rhombohedral SrTeO₃ (No. 160) by hybrid DFT (HSE06) => magnetic moment 0.00 μB per formula unit